crystal, symmetry, system, method, result
Ho₂S₄Sr, "Pnma, #62", -, r2SCAN meta-GGA, isochoric molar heat capacity at 50 K 49.7 J/(mol K); isochoric molar heat capacity at 100 K 105.7 J/(mol K); isochoric molar heat capacity at 200 K 149.8 J/(mol K); isochoric molar heat capacity at 298 K 162.4 J/(mol K); isochoric molar heat capacity at 600 K 171.5 J/(mol K); isochoric molar heat capacity at 1000 K 173.6 J/(mol K)
B2CTe, I-42d, -, PET-OMAD-S (machine-learned potential), S_298.15 52.32 J/(mol K)
AgFeO₇V₂, "P-1, #2", -, r²SCAN+U, isochoric molar heat capacity at 50 K 45 J/(mol K); isochoric molar heat capacity at 100 K 101 J/(mol K); isochoric molar heat capacity at 200 K 172 J/(mol K); isochoric molar heat capacity at 298 K 207 J/(mol K); isochoric molar heat capacity at 600 K 251 J/(mol K); isochoric molar heat capacity at 1000 K 265 J/(mol K)
AgCa₈Ga₂, "C2/m, #12", -, r2SCAN meta-GGA, hull distance 23 meV per atom; cohesive energy E_c 2.57 eV/atom; total density of states (TDOS) at E_F 0.58 per eV per atom; unrenormalised electronic heat capacity coefficient 15.1 mJ/(mol K²); crystallographic density D_x 2.74 g/cc
Ir₄Ru₅, "I4/mmm, #139", -, PBEsol+DMFT, linear specific heat coefficient γ 21.330 mJ/(mol K²)
MnPd2Cu, P4/mmm, -, r2SCAN meta-GGA, hull distance 0.0 meV per atom; cohesive energy E_c 4.20 eV/atom; total density of states (TDOS) at E_F 0.27 per eV per atom; unrenormalised electronic heat capacity coefficient 2.52 mJ/(mol K²); crystallographic density D_x 9.82 g/cc
FeMn₂ (001), "C2/m, #12", 11.2 Å thin film, PBEsol+DMFT, linear specific heat coefficient γ 17.163 mJ/(mol K²)
AlFe₅V₄, "P4/mmm, #123", -, r2SCAN meta-GGA, hull distance 77 meV per atom; cohesive energy E_c 4.67 eV/atom; total density of states (TDOS) at E_F 0.63 per eV per atom; unrenormalised electronic heat capacity coefficient 14.9 mJ/(mol K²); crystallographic density D_x 6.89 g/cc